Calculated properties

Within r2SCAN+rVV10, Mg4CdSe5 (space group Cmc21) is found to have a magnetic moment of 0.00 μB per formula unit.
Cs2NiFe(CN)6 (space group Fm-3m) was studied in r²SCAN, where its net moment equals 2.00 μB per formula unit.
Within r2SCAN+U, Zn3(BO3)2 (space group C2) is found to have a magnetic moment per formula unit of 0.00 μB.
WCoRh7 (space group Fmm2) was studied in GGA-PBEsol (remark: another spin order may be lower), where its total magnetic moment equals 0.88 μB per formula unit.